Computed values

With DFT (r2SCAN), we obtain for VMnFeAl (F$\bar{4}$3m, cubic) a volume of 13.3 Å³ per atom.

Calculations on 43.3BaO-39.8HfO$_{2}$-17Ta$_{2}$O$_{5}$ glass (mol%) with r²SCAN+rVV10 (remark: a learned potential made the glass) yield a density of 7.185 g/cm³, a Young's modulus of 71.059 GPa, a mean coordination of the cations of 6.438, a mean bond length of 2.361 Å and a formation energy of -3.413 eV/atom.

Calculations on the MgB$_{2}$ (10$\bar{1}$1)/RbCaF$_{3}$ (100) interface with r²SCAN+rVV10 (remark: this method failed a lab check: work of separation) yield a work of separation of 0.87 J/m².

Calculations on SrMnPuO$_{6}$ (P$\bar{3}$1c, trigonal) with r²SCAN+U yield a site moments (Mn) of 2.59 μB and a site moments (Pu) of 2.18 μB.

Calculations on Nb$_{4}$NiBi$_{2}$ (I4/mcm, tetragonal) with DFT (r2SCAN) yield a quadrupole coupling size (Ni) of 18.0 MHz, a highest NQR line (Ni) of 9.01 MHz, a field gradient Vzz (Bi) of 9.28 ×10²¹ V/m², a field gradient's asymmetry (Bi) of 0.06, a quadrupole coupling size (Bi) of 94.7 MHz and a highest NQR line (Bi) of 15.8 MHz.

Calculations on Ca2Ag (I4/mcm) with DFT (r2SCAN) (remark: without LO-TO splitting) yield a highest zone-center phonon of 179 cm⁻¹.

Calculations on F on N's site in Ta3N5 (Cmcm) (site 8f at 0 0.05 0.12) with r²SCAN with HSE06 band edges (remark: further charges may be stable) yield a transition level above valence band (+2/+1) of 2.22 eV, a transition level below conduction band (+2/+1) of 0.01 eV, a transition level above valence band (+1/0) of 2.23 eV and a transition level below conduction band (+1/0) of 0.00 eV.

Calculations on Pna21 MgSiN2(010) on Pnnm FeP2(010) with r²SCAN+rVV10 with HSE06 band edges yield a valence offset (film less substrate) of -1.74 eV and a conduction offset (film less substrate) of 2.23 eV.

Calculations on Nb$_{12}$NiAl$_{3}$ (Pmmm, orthorhombic) with DFT (r2SCAN) yield a mean Bader basin volume (Nb) of 17.6 Å³, a mean Bader basin volume (Ni) of 16.6 Å³ and a mean Bader basin volume (Al) of 15.4 Å³.

With DFT (r2SCAN), we obtain for Zr3TiZn2 (P4/mmm) a plasma frequency of 2.59 eV, a rms Fermi velocity of 2.61 ×10⁵ m/s, a resistivity times mean free path of 20.3 ×10⁻¹⁶ Ω m², a lowest plasma frequency of 2.03 eV, a highest plasma frequency of 2.83 eV and a resistivity times mean free path along best axis of 17.3 ×10⁻¹⁶ Ω m².

With r²SCAN+U, we obtain for Rb6CeCl8 (rubidium cerium chloride) (Fm-3m, #225) a magnetic moment of 0.11 μB per atom.

With DFT (r2SCAN), we obtain for FeTa$_{3}$S$_{6}$ (P6$_{3}$22, hexagonal) a formation energy of -1.16 eV per atom.

Calculations on BiTeI (bismuth tellurium iodide) (P3m1, trigonal) with r²SCAN+rVV10 yield a field gradient Vzz (Bi) of 4.75 ×10²¹ V/m², a field gradient's asymmetry (Bi) of 0.00, a quadrupole coupling size (Bi) of 48.5 MHz, a highest NQR line (Bi) of 8.09 MHz, a field gradient Vzz (Te) of -6.53 ×10²¹ V/m² and a field gradient's asymmetry (Te) of 0.00.

With DFT (r2SCAN), we obtain for LaIrIn$_{5}$ (P4/mmm, tetragonal) a unscreened plasma energy of free electrons of 4.73 eV, a least unscreened plasma energy over polarisations of 4.04 eV, a lowest plasmon of 12.24 eV, a plasmonic quality −ε1/ε2 at 633 nm of 0.06, a sunlight absorbed by an opaque piece of 40 % and a daylight through a 10 nm film of 21 %.

With r²SCAN shifted to the HSE06 gap, we obtain for Tb2HfS5 (Pnma) a refractive index at 589 nm (along a) of 2.97, a refractive index at 589 nm (along b) of 3.04 and a refractive index at 589 nm (along c) of 2.97.

With r²SCAN+U+rVV10, we obtain for C4H6CoO6 (P21/c) an electrons per atom (filled shells, O 2p) of 4.7 and a band centre from the valence band top (filled shells, O 2p) of -4.05 eV.

Calculations on SnC (tin monocarbide) (P2$_{1}$/m, monoclinic) with r²SCAN+rVV10 yield a density of 4.86 g/cm³, an energy above competing phases of 65 meV/atom, a cohesive energy of 5.52 eV/atom and a states at Fermi level of 0.08 per eV per atom.

Calculations on TlScTe$_{2}$ (R$\bar{3}$m, rhombohedral) with r²SCAN+rVV10 yield an electron mass (in the ab plane) of 0.59 m_e and an electron mass (along c) of 11 m_e.

With DFT (r2SCAN), we obtain for Au$_{2}$O$_{3}$ (gold sesquioxide) (Fdd2, orthorhombic) a bulk modulus of 104 GPa.

Calculations on the BP (110)/YNiSb (110) interface with r²SCAN+rVV10 yield a work of separation of 2.08 J/m², a shortest distance across of 2.16 Å and an interface dipole of 1.84 eV.

Calculations on HgInVI$_{6}$ (P312, trigonal) with r²SCAN+U+rVV10 yield a calculated band gap with spin-orbit coupling of 0.00 eV.

Calculations on LaNiIrO6 (P312) with r²SCAN+U yield a sizes of spin moments (with spin-orbit coupling, Ni) of 1.03 μB, a sizes of spin moments (with spin-orbit coupling, Ir) of 0.97 μB and a sizes of spin moments (with spin-orbit coupling, O) of 0.19 μB.

Calculations on MnAl$_{2}$Cl$_{8}$ (C2/c, monoclinic) with r²SCAN+U+rVV10 yield a mean spins with what they induce (Mn) of 5 μB.

With DFT (r2SCAN), we obtain for Ti$_{2}$Bi (Cmcm, orthorhombic) a mean Bader charge (Ti) of 0.69 e and a mean Bader charge (Bi) of -1.39 e.